{"formula": "SrGa4Se7", "sg": "Pc", "case": "temperature: 300", "xc": "derived from AMSET without the carriers' screening of phonons (r2SCAN's bands fitted to HSE06's, with spin-orbit coupling), and from the phonons' Boltzmann equation (r2SCAN+rVV10)", "p-type zT_max at 900 K with κ_lat extrapolated from 300 K": 0.442}